According to r2SCAN+rVV10, glassy hafnium silicon aluminum magnesium oxide (Hf0.54Si0.24Al0.11Mg0.11O1.835) (remark: a learned potential made the glass) has a harmonic heat capacity at 100 K of 0.141 kJ/(kg K), a harmonic heat capacity at 150 K of 0.215 kJ/(kg K), a harmonic heat capacity at 200 K of 0.276 kJ/(kg K), a harmonic heat capacity at 250 K of 0.323 kJ/(kg K), a harmonic heat capacity at 300 K of 0.360 kJ/(kg K) and a harmonic heat capacity at 400 K of 0.410 kJ/(kg K). At the r2SCAN meta-GGA level, La3N2Cl in P63/mmc shows a mean atomic volume of 21.1 Å3/atom. According to r2SCAN+U, MgMn2GaO6 in P1 has a mean phonon frequency ⟨ω⟩ for Mg atoms of 332 cm⁻¹, a mean phonon frequency ⟨ω⟩ for Mn atoms of 307 cm⁻¹, a mean phonon frequency ⟨ω⟩ for Ga atoms of 229 cm⁻¹ and a mean phonon frequency ⟨ω⟩ for O atoms of 455 cm⁻¹. According to r2SCAN+rVV10, CoGaSn2Sb3 in P1 has a formation energy from the elements of -0.06 eV per atom. At the r2SCAN+rVV10 level, CaCuSeF in P4/nmm shows a maximum acousto-optic figure of merit M2 for longitudinal waves of 3.74 10⁻¹⁵ s³/kg, a maximum n⁷p²/(ρv) for Brillouin scattering of 115.8 10⁻⁹ m² s/kg, a pressure dependence of the mean index of refraction d⟨n⟩/dP of 1.39 10⁻³ per GPa and a highest photoelastic stress coefficient of 13.3 per TPa. According to r2SCAN+U and HSE06, MnTe6O13 in R-3 has an ε(0) of 25.4. At the Boltzmann equation in r2SCAN, with Li's mass set to 23 level, Li2PtO2 in Immm (temperature: 300, mass of: Li, mass: 23.0) shows an orientation-averaged phonon thermal conductivity at 300 K from the Boltzmann transport equation using r²SCAN and a modified mass for one element of 10.30 W/m·K, a largest eigenvalue of κ_lat (r2SCAN, phonon BTE, T = 300 K, one element's mass altered) of 16.01 W/m·K, a lattice thermal conductivity along the least conductive direction at 300 K (BTE, r2SCAN, one element's atomic mass modified) of 6.57 W/m·K, a lattice thermal conductivity anisotropy κ_max/κ_min at 300 K with one element's mass changed (BTE, r2SCAN) of 2.43, an isotopically pure average lattice thermal conductivity at 300 K (r2SCAN, BTE, one element's mass changed) of 10.52 W/m·K and a r²SCAN BTE mode-averaged phonon linewidth normalized by frequency at 300 K with mass substitution on one element of 2.43 %. At the r2SCAN+rVV10 with HSE06 band edges level, tetragonal CuInSe2(110) grown on orthorhombic ScAlN2(110) [wurtzite (10-10)] shows a valence band offset ΔEv (positive if lower in the substrate) of 0.99 eV and a conduction band offset ΔEc (positive if lower in the substrate) of -2.48 eV. At the r2SCAN meta-GGA level, ScHf3N4 in Pm-3m shows an interband contribution to ε2 at 0.5 eV of 9.2, an interband contribution to ε2 at 0.75 eV of 5.9, an interband contribution to ε2 at 1 eV of 1.7, an interband contribution to ε2 at 1.25 eV of 0.77, an interband contribution to ε2 at 1.5 eV of 0.49 and an interband contribution to ε2 at 2 eV of 0.32. According to r2SCAN meta-GGA, a dilute Y solute in NiPt3 in P4/mmm (remark: it replaces Pt) has a ΔH_sol at saturation of 1.31 eV and a solute-induced volume change of 8.1 Å³ per solute atom. At the r2SCAN+rVV10 level, HgZnSeS in R3m shows a magnetic moment per atom of 0.00 Bohr magnetons per atom. According to r2SCAN meta-GGA, La2Zn4AlGe3 in P-4m2 has an intraband plasma frequency of 3.87 eV, a square root of the mean-square Fermi velocity of 6.58 ×10⁵ m/s, a ρ0λ product of 23.6 ×10⁻¹⁶ Ω m², a minimum unscreened plasma frequency of 2.81 eV, a Drude plasma energy (maximum over directions) of 4.30 eV and a resistivity–mean free path product along the best axis of 20.3 ×10⁻¹⁶ Ω m². At the r2SCAN meta-GGA level, Sr2Au7Sn in P-4m2 shows an Au 5d orbital occupancy per atom of 9.8, an EF-referenced center of mass of the occupied Au 5d partial DOS of -4.42 eV, a Sn 5s orbital occupancy per atom of 1.7, an EF-referenced center of mass of the occupied Sn 5s partial DOS of -7.18 eV, a Sn 5p orbital occupancy per atom of 3.0 and an EF-referenced center of mass of the occupied Sn 5p partial DOS of -3.30 eV. According to r2SCAN with HSE06 band edges, the point defect N_{O} in K2Ge(IO3)6 in R-3 (frac. coords [0.08, 0.16, 0.1], Wyckoff symbol 18f) has a zero-phonon line (ZPL) for electron capture at q = 0 of 2.70 eV, a relaxation energy for electron capture in charge state 0 of 1.23 eV, a mean phonon energy Eph for capture of an electron by the 0 charge state of 48 meV, a lower bound on the Huang–Rhys factor S for electron capture in charge state 0 of 25.6, a classical electron capture barrier for charge state 0 of 0.43 eV and an emission maximum assuming radiative electron capture by a center of charge 0 of 1.46 eV. According to r2SCAN+rVV10, Tl3La2HoSe6 in C2/m has an electron effective mass of 0.90 m_0. According to r2SCAN+rVV10, C4H4N8 in P21/c has an electron density-of-states effective mass of 8.3 m_0, an effective density of states in the conduction band at 300 K of 6e+20 per cm³, a gap to the next-higher conduction band of 0.00 eV, a hole effective mass of 6.5 m_0, a m*_DOS,h of 11 m_0 and a valence-band effective DOS at 300 K of 8.6e+20 per cm³. According to r2SCAN meta-GGA, Ba2NbF8 in Cm has a mean-field critical temperature of 40 K, an asymptotic Curie temperature of -40 K, a magnon band width of 21 meV and a spin-wave velocity along the fastest direction of 13 km/s. At the r2SCAN + spin-orbit coupling level, TmBi2O4Cl in P4/mmm shows an intrinsic Seebeck coefficient at 900 K with DOS scattering of -979 μV K⁻¹. At the r2SCAN meta-GGA level, Ni6Ga4AlIn in I4/mmm shows a density of states within about 0.4 eV of the Fermi energy of 0.421 states/eV per atom, a max. Γ phonon freq. (computed cell) of 272.4 cm⁻¹ and an alloy formation enthalpy from the P4/mmm parent compounds Ni3Ga2Al and Ni3Ga2In of 25.18 meV atom⁻¹. According to r2SCAN meta-GGA, body-centered cubic Ra has an intraband plasma frequency of 2.83 eV, a square root of the mean-square Fermi velocity of 4.76 ×10⁵ m/s and a ρ0λ product of 30.1 ×10⁻¹⁶ Ω m². At the r2SCAN+U level, BaYNiO4 in I4mm shows a dip position in the reflection spectrum of 440 nm and a dip reflectance of 10 %. At the r2SCAN meta-GGA level, NaLaRuH6 in F-43m shows a min. optical phonon freq. at Γ (imag. as negative) of 154.3 cm⁻¹, an ε∞ (isotropic average) of 4.910, a long-wavelength index of refraction (isotropic average) of 2.216 and a birefringence (ne − no) of 0.000. According to r2SCAN meta-GGA, a dilute Co impurity in rock-salt HfN (remark: it replaces Hf; with a chemical potential of -1.16 eV for the replaced atom) has a solution energy relative to the elemental solute of 1.69 eV. At the r2SCAN+U level, 1212-type TlBa2PrCu2O7 shows a mean Tl Bader volume of 19.5 Å^3, a mean Ba Bader volume of 22.1 Å^3, a mean Pr Bader volume of 15.8 Å^3, a mean Cu Bader volume of 10.3 Å^3 and a mean O Bader volume of 13.2 Å^3.